Simulation summary

MACE-MPA-0 (machine-learned potential) gives Ca4Hf3O10 (I4/mmm, no. 139) a unit cell volume (34 atoms) of 477.4 Å³ and a volume per atom of 14.04 Å³.